Computed values

YScCu₂(110) slab [P4/mmm, no. 123], 7.0 Å thick film by HISS -> workfunction 3.3 eV
BaMg5Sn2 [Immm], (121) surface by DFT-r2SCAN -> workfunction 3.6 eV
Sr₃Ir₄Sn₄(100) slab [I4̄3m, no. 217], terminated by half a layer of Sr over 2 Ir by DFT-r2SCAN -> workfunction 2.5 eV
Mn7Pd9 [I4/mmm], (110) surface, ending in 4 Pd over Mn by DFT-r2SCAN -> workfunction 4.2 eV
CaInSn₂(111) slab [P4/mmm, no. 123] by DFT-r2SCAN -> workfunction 3.7 eV
Li₂Cu₅Be₆(0001) slab [R3̄m, no. 166] by DFT-r2SCAN -> workfunction 3.0 eV
Y3Mg2Ir2PdZn [Amm2], (011) surface, ending in Mg over Ir by DFT-r2SCAN -> workfunction 3.7 eV
BaTa₄O₆(101) slab [P4/mmm, no. 123], terminated by TaO₂ over BaTa by DFT-r2SCAN -> workfunction 2.9 eV
Hf₅N₂(331) slab [C2/c, no. 15], terminated by half a layer of Hf₅N₂ over Hf₅N₂ by DFT-r2SCAN -> workfunction 3.3 eV
Pt₂PdSn(111) slab [P4/mmm, no. 123], terminated by Pt₂PdSn over Pt₂PdSn by DFT-r2SCAN -> workfunction 5.0 eV
Zr₅AlSn₂(111) slab [I4/mcm, no. 140] by DFT-PBEsol -> workfunction 4.0 eV
BaAg(010) slab [Pnma, no. 62], 7.3 Å thick film by DFT (LDA) -> workfunction 2.7 eV